DFT results

Calculations on LiZr3Se6 (space group No. 164) with r2SCAN+rVV10 yield an interband part of Im ε(ω) at a photon energy of 0.5 eV of 3.3, an interband part of Im ε(ω) at a photon energy of 0.75 eV of 0.01, an interband part of Im ε(ω) at a photon energy of 1 eV of 0.00, an interband part of Im ε(ω) at a photon energy of 1.25 eV of 0.07, an interband part of Im ε(ω) at a photon energy of 1.5 eV of 2.0 and an interband part of Im ε(ω) at a photon energy of 2 eV of 11. With r²SCAN, we obtain for YGe2 (space group No. 65) an interband part of Im ε(ω) at a photon energy of 0.5 eV of 49, an interband part of Im ε(ω) at a photon energy of 0.75 eV of 25, an interband part of Im ε(ω) at a photon energy of 1 eV of 23, an interband part of Im ε(ω) at a photon energy of 1.25 eV of 25, an interband part of Im ε(ω) at a photon energy of 1.5 eV of 23 and an interband part of Im ε(ω) at a photon energy of 2 eV of 15. Calculations on Y2CrGaC (space group No. 123) with r²SCAN yield an interband part of Im ε(ω) at a photon energy of 3 eV of 13 and an interband part of Im ε(ω) at a photon energy of 5 eV of 5.9. With r²SCAN, we obtain for Cu3Au-type Zr3In an interband part of Im ε(ω) at a photon energy of 0.5 eV of 64, an interband part of Im ε(ω) at a photon energy of 0.75 eV of 66, an interband part of Im ε(ω) at a photon energy of 1 eV of 50, an interband part of Im ε(ω) at a photon energy of 1.25 eV of 40, an interband part of Im ε(ω) at a photon energy of 1.5 eV of 30 and an interband part of Im ε(ω) at a photon energy of 2 eV of 21.